First-principles data

When 4H-Ge (space group P63/mmc) (started as P63/mmc) is calculated with r2SCAN (remark: doubtful: it includes the strain energy of another functional's geometry), the energy with respect to the hexagonal diamond structure is -8.56 meV/atom.